Compound, Space group, System, Method, Remark, Result
EuCdB5O10, P21/c, -, r²SCAN, -, "rms displacement at 298 K (Eu, a) 0.072 Å; rms displacement at 298 K (Eu, b) 0.078 Å; rms displacement at 298 K (Eu, c) 0.072 Å; rms displacement at 298 K (Cd, a) 0.091 Å; rms displacement at 298 K (Cd, b) 0.069 Å; rms displacement at 298 K (Cd, c) 0.080 Å"
Li2SiS3, Cmc21, -, r²SCAN, -, formation energy -1.21 eV per atom
Dy3CoAlS7, P63, -, r²SCAN, 4f levels left out; 4f moments left out, gap slope with pressure -49.9 meV/GPa; theoretical gap slope with log volume 3.40 eV; theoretical least direct gap slope with log volume 3.35 eV; log moment slope with log volume -0.01; hydrostatic bulk modulus 68.2 GPa
NiAuBi3, P21/m, -, r2SCAN+rVV10, -, interband ε2 (0.5 eV) 53; interband ε2 (0.75 eV) 52; interband ε2 (1 eV) 52; interband ε2 (1.25 eV) 40; interband ε2 (1.5 eV) 38; interband ε2 (2 eV) 27
SbAsO4, P21/m, -, GW (G0W0@r2SCAN), -, theoretical band gap 5.65 eV
Ba4GeSi, R-3m, -, r²SCAN, -, bulk modulus 22 GPa
Ba2SeTe, R-3m, -, r²SCAN, -, theoretical band gap 2.05 eV
La2Pt3Al4Ge, P-4m2, -, r²SCAN, -, "electrons per atom (filled shells, Al 3p) 2.1; band centre from the Fermi level (filled shells, Al 3p) -3.25 eV; electrons per atom (filled shells, Ge 4s) 1.3; band centre from the Fermi level (filled shells, Ge 4s) -8.78 eV; electrons per atom (filled shells, Ge 4p) 2.8; band centre from the Fermi level (filled shells, Ge 4p) -3.63 eV"
ZnCr2Se2S2, F-43m, T/K = 300, r²SCAN, -, frequency below which heat is carried in 100 nm grains (50%) 65 cm-1; frequency below which heat is carried in 100 nm grains (90%) 136 cm-1
TbRh2B2C, I4/mmm, "(101) slab, half a plane of Tb termination above Rh", r²SCAN, -, tensile surface stress averaged over directions 1.7 N/m
TaNbCo2Ge2, P-4m2, -, LDA, -, volume 14.6 Å³ per atom
skutterudite iridium triarsenide, -, "V_Ir defect, in the growth regime where the defect forms most readily", r2SCAN with HSE06 band edges, further charges may be stable, formation energy with Fermi level in mid gap 1.75 eV
amorphous SbTeSe (atomic ratio Sb:Te:Se = 12:49:39), -, -, r2SCAN+rVV10, a learned potential made the glass, harmonic heat capacity (500 K) 0.229 J/(g K); harmonic heat capacity (600 K) 0.229 J/(g K)
CaSnCl6, P312, -, MACE-MPA-0 (machine-learned potential), -, bulk modulus 18 GPa
SrMn(CO3)2, R-3, -, r2SCAN+U shifted to the HSE06 gap, -, refractive index at long wavelengths 1.67; electronic permittivity 2.80; refractive index at 589 nm 1.69; birefringence at long wavelengths 0.177; birefringence at 589 nm 0.188; Abbe number 54
tetragonal PdHg(110)/cubic CdS(110) interface, -, -, r2SCAN+rVV10, this method failed a lab check: work of separation, work of separation 0.79 J/m²
pyrochlore-type scandium disilicate, -, electrons as charge carriers, HSE06 + SOC, -, Seebeck coefficient at 600 K (doping 1e+18 per cm³) -849 μV/K; Seebeck coefficient at 600 K (doping 1e+19 per cm³) -650 μV/K; Seebeck coefficient at 600 K (doping 1e+20 per cm³) -452 μV/K; Seebeck coefficient at 600 K (doping 1e+21 per cm³) -259 μV/K
Ta6Nb5Au, Immm, -, r²SCAN, -, states at Fermi level with spin-orbit coupling 0.99 per eV per atom
Ca2GeBr6, P-31m, T/K = 300, r2SCAN+rVV10, -, frequency below which heat is carried in 100 nm grains (50%) 38 cm-1; frequency below which heat is carried in 100 nm grains (90%) 88 cm-1
monolayer h-BN on Pd(110), -, -, r2SCAN+rVV10 with HSE06 band edges, -, electron barrier 2.639 eV; hole barrier 2.981 eV
Zr4Co4Si7, I4/mmm, -, r²SCAN, -, magnetic moment 0.00 μB per atom
Cd4PS2Cl, I-4, -, HSE, -, theoretical least direct gap 1.95 eV; theoretical band gap with spin-orbit coupling 1.94 eV
cubic BAs(110)/monoclinic Pb2O3(10-1) interface, -, -, r2SCAN+rVV10, -, work of separation 2.32 J/m²; shortest distance across 1.34 Å; interface dipole -0.05 eV
HgZnSeS, R3m, -, r2SCAN+rVV10, -, theoretical least direct gap with spin-orbit coupling 0.57 eV